Computed values

compound	symmetry	theory	result
tetragonal NaAmO2	I4_1/amd	r2SCAN meta-GGA	DOS at E_F with SOC 0.58 per eV per atom
tetragonal Ti3Pd12Zn	P4/mmm	r2SCAN meta-GGA	bare intraband plasma frequency ħω_p 3.03 eV; smallest principal value of unscreened ħω_p 2.19 eV; energy of the lowest plasmon mode 9.08 eV; −Re(ε)/Im(ε) at a wavelength of 633 nm 0.12; solar-weighted absorptance of an optically thick sample 38 %; T_lum (film thickness 10 nm) 13 %